DFT results

tetragonal TiMnPd6 (P4/mmm); DFT-r2SCAN; energy above the convex hull: 0.0 meV atom⁻¹; cohesive energy: 4.59 eV per atom; N(E_F): 0.69 per eV per atom; bare electronic specific heat coefficient γ: 13.04 mJ/(mol K²); density: 10.38 g/cm3
tetragonal Sc5SiTe4 (I4/m); DFT-r2SCAN; energy above the convex hull: 23 meV atom⁻¹; cohesive energy: 4.63 eV per atom; N(E_F): 0.43 per eV per atom; bare electronic specific heat coefficient γ: 10.2 mJ/(mol K²); density: 5.14 g/cm3; formation energy E_f calculated with spin–orbit coupling (SOC): -1.236 eV per atom
PtSn:Pb (3 Pb_Sn per 10 Sn sites); DFT-r2SCAN; relative formation volume ΔV_f/V_elements: -4.90 %; formation energy relative to the pure elements: -0.560 eV/atom; ΔE vs. competing phases: 0.00022 eV/atom
monoclinic Pt4Ni5 (C2/m); PBEsol+DMFT; electronic specific-heat coefficient γ: 82.746 mJ/(mol K²)
tetragonal Mg2Pd3Zn (P4/mmm); DFT-r2SCAN; energy above the convex hull: 8 meV atom⁻¹; cohesive energy: 3.54 eV per atom; N(E_F): 0.25 per eV per atom; bare electronic specific heat coefficient γ: 3.48 mJ/(mol K²); density: 7.95 g/cm3
tetragonal BaPd2P4 (I4/mmm), element: Ba; a learned potential, harmonic, at constant volume, without any electrons' part, on a structure that the potential relaxed and DFT didn't; harmonic heat capacity at 298 K by a learned potential: 155.4 J/(mol K)
trigonal HfTiVTe6 (P3m1), ε_biax = +0.8% in the (0001) plane; PBEsol+DMFT; electronic specific-heat coefficient γ: 34.524 mJ/(mol K²)
tetragonal BaSn (I4_1/amd); DFT-r2SCAN; energy above the convex hull: 36 meV atom⁻¹; cohesive energy: 3.46 eV per atom; N(E_F): 0.23 per eV per atom; bare electronic specific heat coefficient γ: 1.08 mJ/(mol K²); density: 5.28 g/cm3; formation energy E_f calculated with spin–orbit coupling (SOC): -0.814 eV per atom
orthorhombic ScVO4 (Cmcm); DFT-r2SCAN; lowest optical phonon frequency at Γ (imaginary shown as negative): 142.1 cm⁻¹; orientation-averaged linear thermal expansion coefficient α_L(300 K): 4.950 ppm/K; Grüneisen constant γ at 300 K: 0.551; molar heat capacity at constant pressure and 300 K: 108.78 J/(mol K); S at 298.15 K: 104.22 J/(mol K) [experiment: ScVO4 (zircon, I41/amd): linear thermal expansion coefficient 4.05 10⁻⁶/K (along a, 293 to 1473 K, high-temperature XRD)]
orthorhombic Ba2Cu2Al (Immm); DFT-r2SCAN; energy above the convex hull: 66 meV atom⁻¹; cohesive energy: 3.20 eV per atom; N(E_F): 0.79 per eV per atom; bare electronic specific heat coefficient γ: 9.30 mJ/(mol K²); density: 5.03 g/cm3
tetragonal Li2Au5Cd (I4/mmm); DFT-r2SCAN; energy above the convex hull: 16 meV atom⁻¹; cohesive energy: 3.04 eV per atom; N(E_F): 0.29 per eV per atom; bare electronic specific heat coefficient γ: 5.44 mJ/(mol K²); density: 13.8 g/cm3; formation energy E_f calculated with spin–orbit coupling (SOC): -0.374 eV per atom
orthorhombic Sc6Fe2Zn (Immm); DFT-r2SCAN; energy above the convex hull: 70 meV atom⁻¹; cohesive energy: 3.97 eV per atom; N(E_F): 0.89 per eV per atom; bare electronic specific heat coefficient γ: 18.81 mJ/(mol K²); density: 4.10 g/cm3
orthorhombic Ca2Ag (Pnma); DFT-r2SCAN; energy above the convex hull: 30 meV atom⁻¹; cohesive energy: 2.55 eV per atom; N(E_F): 0.69 per eV per atom; bare electronic specific heat coefficient γ: 4.86 mJ/(mol K²); density: 3.14 g/cm3
(010) monoclinic BaPd2SnSb surface (P2_1/m), d_slab = 7.0 Å; PBEsol+DMFT; electronic specific-heat coefficient γ: 7.770 mJ/(mol K²)
HfTiCSe (R3m); DFT-r2SCAN; energy above the convex hull: 55 meV atom⁻¹; cohesive energy: 6.51 eV per atom; N(E_F): 0.14 per eV per atom; bare electronic specific heat coefficient γ: 1.32 mJ/(mol K²); density: 8.96 g/cm3; formation energy E_f calculated with spin–orbit coupling (SOC): -1.207 eV per atom
rhombohedral ordered Ba0.5Ca0.5Se (R-3m); DFT-PBEsol; lowest optical phonon frequency at Γ (imaginary shown as negative): 95.01 cm⁻¹; orientation-averaged linear thermal expansion coefficient α_L(300 K): 14.40 ppm/K; in-plane (⊥ c) coefficient of linear thermal expansion at 300 K: 14.73 ppm/K; c-axis coefficient of thermal expansion (CTE) at 300 K: 13.73 ppm/K; Grüneisen constant γ at 300 K: 1.462; molar heat capacity at constant pressure and 300 K: 49.30 J/(mol K)
trigonal Pt2Au (P-3m1); DFT-r2SCAN; energy above the convex hull: 38 meV atom⁻¹; cohesive energy: 4.89 eV per atom; N(E_F): 1.17 per eV per atom; bare electronic specific heat coefficient γ: 8.31 mJ/(mol K²); density: 20.36 g/cm3; formation energy E_f calculated with spin–orbit coupling (SOC): 0.027 eV per atom
orthorhombic ZnAs (Pbca); DFT-r2SCAN; S_vib(50 K): 8.8 J/(mol K); S_vib(100 K): 26.4 J/(mol K); S_vib(200 K): 54.2 J/(mol K); S_vib(298 K): 72.6 J/(mol K); S_vib(600 K): 106.6 J/(mol K); S_vib(1000 K): 131.8 J/(mol K)
tetragonal Ag3SbS4 (I-42m); DFT-r2SCAN; S_vib(50 K): 76.0 J/(mol K); S_vib(100 K): 149.6 J/(mol K); S_vib(200 K): 256.0 J/(mol K); S_vib(298 K): 328.0 J/(mol K); S_vib(600 K): 462.4 J/(mol K); S_vib(1000 K): 563.2 J/(mol K)
BaAlSn3 (I4mm); DFT-r2SCAN; energy above the convex hull: 58 meV atom⁻¹; cohesive energy: 3.44 eV per atom; N(E_F): 0.35 per eV per atom; bare electronic specific heat coefficient γ: 4.10 mJ/(mol K²); density: 5.81 g/cm3; formation energy E_f calculated with spin–orbit coupling (SOC): -0.360 eV per atom
orthorhombic Fe3Pt5 (Ibam); DFT-r2SCAN; energy above the convex hull: 14 meV atom⁻¹; cohesive energy: 5.60 eV per atom; N(E_F): 0.52 per eV per atom; bare electronic specific heat coefficient γ: 9.92 mJ/(mol K²); density: 16.48 g/cm3; formation energy E_f calculated with spin–orbit coupling (SOC): -0.288 eV per atom
Mn2Pt5Sn (Pbam); DFT-r2SCAN; energy above the convex hull: 9 meV atom⁻¹; cohesive energy: 5.36 eV per atom; N(E_F): 0.16 per eV per atom; bare electronic specific heat coefficient γ: 3.12 mJ/(mol K²); density: 15.94 g/cm3; formation energy E_f calculated with spin–orbit coupling (SOC): -0.557 eV per atom
tetragonal Fe5B2Ga (I4/mcm); PBEsol+DMFT; electronic specific-heat coefficient γ: 124.40 mJ/(mol K²)
layered α-LiAlO2; a learned potential, harmonic, on a structure that the potential relaxed and DFT didn't; ω_upper/ω_lower of the lowest phonon gap (MLIP, 1 if none): 1; zero-point vibrational energy (ZPVE) from a machine-learning interatomic potential: 87.0 meV atom⁻¹; vibrational contribution to the entropy at T = 298 K (ML potential): 44.8 J/(mol K) [experiment: LiAlO2 (phase not stated): standard entropy 53.35 J/(mol K) (298 K)]
hexagonal ZnTe (P6_422); r2SCAN+rVV10; S_vib(50 K): 14.0 J/(mol K); S_vib(100 K): 35.4 J/(mol K); S_vib(200 K): 65.2 J/(mol K); S_vib(298 K): 84.2 J/(mol K); S_vib(600 K): 118.4 J/(mol K); S_vib(1000 K): 143.8 J/(mol K) [experiment: ZnTe (F-43m): standard entropy 79.496 J/(mol K)]
cubic Ti4ON3 (Pm-3m); DFT-r2SCAN; S_vib(50 K): 3.2 J/(mol K); S_vib(100 K): 26.4 J/(mol K); S_vib(200 K): 85.6 J/(mol K); S_vib(298 K): 140.0 J/(mol K); S_vib(600 K): 260.0 J/(mol K); S_vib(1000 K): 357.6 J/(mol K)
amorphous TiMoPd (atomic ratio Ti:Mo:Pd = 59:27:14); DFT-r2SCAN (remark: a learned potential made the glass); vibrational entropy (300 K): 4.02 k_B per atom; zero point energy E_ZP: 31.7 meV atom⁻¹
Ba2Ag3AuSn4 (P-4m2); DFT-r2SCAN; energy above the convex hull: 27 meV atom⁻¹; cohesive energy: 3.37 eV per atom; N(E_F): 0.45 per eV per atom; bare electronic specific heat coefficient γ: 10.7 mJ/(mol K²); density: 7.89 g/cm3; formation energy E_f calculated with spin–orbit coupling (SOC): -0.461 eV per atom
orthorhombic ZrPt5Au2 (Fmmm); DFT-r2SCAN; energy above the convex hull: 85 meV atom⁻¹; cohesive energy: 5.61 eV per atom; N(E_F): 0.41 per eV per atom; bare electronic specific heat coefficient γ: 7.76 mJ/(mol K²); density: 18.53 g/cm3; formation energy E_f calculated with spin–orbit coupling (SOC): -0.479 eV per atom
rhombohedral LiNbO2 (R3m); DFT-r2SCAN; molar heat capacity at constant volume at 50 K: 3.6 J/(mol K); molar heat capacity at constant volume at 100 K: 19.2 J/(mol K); molar heat capacity at constant volume at 200 K: 54.8 J/(mol K); molar heat capacity at constant volume at 298 K: 74.0 J/(mol K); molar heat capacity at constant volume at 600 K: 92.0 J/(mol K); molar heat capacity at constant volume at 1000 K: 96.8 J/(mol K)
amorphous CoHf (atomic ratio Co:Hf = 85:15); DFT-r2SCAN (remark: a learned potential made the glass); vibrational entropy (300 K): 3.88 k_B per atom; zero point energy E_ZP: 33.1 meV atom⁻¹
orthorhombic VCo2Pt3 (Cmmm); DFT-r2SCAN; energy above the convex hull: 50 meV atom⁻¹; cohesive energy: 5.52 eV per atom; N(E_F): 0.71 per eV per atom; bare electronic specific heat coefficient γ: 10.02 mJ/(mol K²); density: 15.24 g/cm3; formation energy E_f calculated with spin–orbit coupling (SOC): -0.315 eV per atom